First-principles data

1. monoclinic Mn$_{3}$BeS$_{4}$ (Cm, no. 8): DFT (PBEsol) (remark: doubtful) m$_{e}$* 2.27 m_0
2. GeAlSbSe (P3m1): HSE06+D3(BJ) m$_{e}$* 0.34 m_0
3. monoclinic ScCo$_{2}$CsCl$_{8}$ (C2/m, no. 12): r2SCAN+U+rVV10 m$_{e}$* 21.00 m_0
4. orthorhombic Cu$_{2}$GeSeS$_{2}$ (Imm2, no. 44): HSE06+SOC m$_{e}$* 0.20 m_0
5. Cs2NpBr4Cl2 (C2/m): r2SCAN+rVV10 m$_{e}$* 14.00 m_0
6. rhombohedral C$_{18}$H$_{48}$GeSi$_{3}$Sn (R3, no. 146): r2SCAN+rVV10 m$_{e}$* 0.95 m_0
7. tetragonal Bi$_{2}$O$_{2}$ClBr (P4mm, no. 99), sheet, 2-layer: r2SCAN+D3(BJ) m$_{e}$* 0.27 m_0
8. triclinic Zn$_{2}$Cd$_{2}$MgO$_{5}$ (P1, no. 1), -1% (001) biaxial strain: r2SCAN meta-GGA m$_{e}$* 0.18 m_0
9. monoclinic DyTb$_{2}$Li$_{3}$S$_{6}$ (C2/m, no. 12): r2SCAN meta-GGA m$_{e}$* 0.47 m_0
10. YSbO2S (P21/m): r2SCAN meta-GGA m$_{e}$* 0.74 m_0
11. rhombohedral RhAg$_{2}$LiBr$_{6}$ (R3, no. 146): r2SCAN+rVV10 m$_{e}$* 3.40 m_0
12. monoclinic WGdO$_{4}$Cl (C2/m, no. 12): r2SCAN meta-GGA m$_{e}$* 1.60 m_0
13. rhombohedral Pu$_{3}$Na$_{4}$SbS$_{8}$ (R$\bar{3}$m, no. 166): r2SCAN meta-GGA m$_{e}$* 10.00 m_0
14. tetragonal La$_{4}$Si$_{2}$O$_{7}$Se$_{3}$ (I4$_{1}$/amd, no. 141): r2SCAN meta-GGA m$_{e}$* 3.50 m_0
15. olivine-type InYbCaS$_{4}$: r2SCAN+rVV10 m$_{e}$* 11.00 m_0
16. PbZn3Hg2S5Se (Cm): DFT-LDA m$_{e}$* 0.16 m_0